Calculated properties

[r2SCAN + SOC] BaO2Sn (P21/c, monoclinic), free holes: Seebeck coefficient at 600 K (doping 1e+18 per cm³) = 637 μV/K, Seebeck coefficient at 600 K (doping 1e+19 per cm³) = 439 μV/K, Seebeck coefficient at 600 K (doping 1e+20 per cm³) = 244 μV/K, Seebeck coefficient at 600 K (doping 1e+21 per cm³) = 80 μV/K